First-principles data

Formula, Space group, Case, Theory, Result
KBiF6, Ia-3, -, r2SCAN meta-GGA, bulk modulus 18 GPa
PbSn4S5, R-3m, -, GGA-PBEsol, formation energy -0.48 eV/atom
diamond (C), -, conduction electrons, r2SCAN+SOC, Seebeck coefficient at 300 K (doping 1e+18 per cm³) -556 μV/K; Seebeck coefficient at 300 K (doping 1e+19 per cm³) -359 μV/K; Seebeck coefficient at 300 K (doping 1e+20 per cm³) -173 μV/K; Seebeck coefficient at 300 K (doping 1e+21 per cm³) -49 μV/K
RbKGe2Br6, C2/c, -, r2SCAN+rVV10, "electrons per atom (filled shells, Rb 4p) 6.0; band centre from the valence band top (filled shells, Rb 4p) -10.05 eV; electrons per atom (filled shells, K 3p) 6.0; band centre from the valence band top (filled shells, K 3p) -12.79 eV; electrons per atom (filled shells, Ge 4s) 1.8; band centre from the valence band top (filled shells, Ge 4s) -6.01 eV"